Within r2SCAN + SOC, hole carriers in Ba3Te4O11 (P-1) (remark: The holes are so heavy that they may hop rather than move in bands, which the calculation assumes) is found to have an absolute Seebeck coefficient S(T = 300 K) at doping level N = 1e+18 cm⁻³ of 714 μV K⁻¹, an absolute Seebeck coefficient S(T = 300 K) at doping level N = 1e+19 cm⁻³ of 515 μV K⁻¹, an absolute Seebeck coefficient S(T = 300 K) at doping level N = 1e+20 cm⁻³ of 316 μV K⁻¹ and an absolute Seebeck coefficient S(T = 300 K) at doping level N = 1e+21 cm⁻³ of 116 μV K⁻¹. the SrGaSbO(10-10) surface (P63mc) (outermost layer half a layer of Ga2O2, subsurface SrSb, from the bulk band edges) was studied in r2SCAN, where its VBM depth below vacuum equals 3.76 eV. amorphous 65.9HfO2·11.8Ta2O5·16.5SiO2·5.9La2O3 was studied in r2SCAN (remark: a learned potential made the glass), where its static dielectric constant ε_0 equals 16.230. Heusler TiFe2Sn (Fm-3m) (+3.6% shear strain between [001] and [110]) was studied in r2SCAN+SOC, where its calculated E_g (direct) equals 0.299 eV. RhPtIn4 (P4/mmm) was studied in r2SCAN, where its mean atomic volume equals 21.5 Å³/atom. ZrTcSb (I4/mmm) was studied in r2SCAN, where its ε_2^inter(3 eV) equals 18 and its ε_2^inter(5 eV) equals 12. Within HSE06, NiPtF6 (R-3) is found to have a calculated smallest direct gap of 4.38 eV and a calculated fundamental gap including spin–orbit effects of 4.19 eV. Within r2SCAN, Y3RuIr2 (P-3m1) is found to have a D(E_F) with spin-orbit interaction of 0.38 per eV per atom and an E_coh with spin-orbit coupling of 5.88 eV per atom. Within HSE06, a F substitutional on C neighboring a P substitutional on C in 4H-silicon carbide (P63mc) (remark: F_C–P_C(+4) may not be converged) is found to have a metastable charge-state transition level (+4/+3) referenced to the VBM of 0.53 eV and a metastable charge-state transition level (+4/+3) under the CBM of 2.61 eV. Within r2SCAN+rVV10, Ca5Te4Se (Immm) (remark: without LO-TO splitting) is found to have an ω_max(Γ) of 223 cm^-1. A Si substitutional on vanadium in strontium metavanadate (C2/m) was studied in r2SCAN with HSE06 band edges (remark: The perfect crystal gains by a distortion that a defect or a carrier set off in another calculation, so it is probably unstable at 0 K, and these numbers are for the undistorted form), where its charge-state transition level (+2/+1) under the CBM equals 3.32 eV, its charge-state transition level (+1/−1) referenced to the VBM equals 1.66 eV and its charge-state transition level (+1/−1) under the CBM equals 2.33 eV. Within PBEsol, CsReCl6 (R-3m) (at 2 GPa) is found to have a magnetization M of 0.25 μB per atom. Within r2SCAN, MgTi5S10 (P-1) (remark: metallic, and in good metals electrons carry most of the heat) is found to have a bulk modulus divided by modulus of rigidity of 1.49, a longitudinal sound velocity of 5.54 km s⁻¹, a v_t of 3.30 km s⁻¹, an average acoustic velocity of 3.65 km s⁻¹, a Debye temperature of 404 K and a minimal lattice thermal conductivity (k_min) of 0.93 W m-1 K-1. YBiOS2 (P4/nmm) (at 600 K) was studied in r2SCAN+rVV10, where its lattice contribution to the thermal conductivity along a within one grain of size 100 nm equals 3.0 W m-1 K-1, its grain-interior phonon thermal conductivity parallel to b at 100 nm grain size equals 3.0 W m-1 K-1 and its lattice thermal conductivity along the c axis within a single 100 nm grain equals 0.60 W m-1 K-1. vanadium disilicide/boron phosphide (110) was studied in r2SCAN, where its areal energy density of the interface equals 2.14 J m-2. Within r2SCAN with HSE06's shift, a-Sn7Te62S31 (remark: a learned potential made the glass) is found to have a refractive index n at λ = 1550 nm of 4.232.